Computed values

Task: estimate the r2SCAN result for 1T-Se2Zr.
Answer: one-dimensional root-mean-square displacement of selenium at 0 K 4.2 pm, one-dimensional root-mean-square displacement of selenium at 300 K 9.7 pm, one-dimensional root-mean-square displacement of zirconium at 0 K 4.2 pm and one-dimensional root-mean-square displacement of zirconium at 300 K 10.5 pm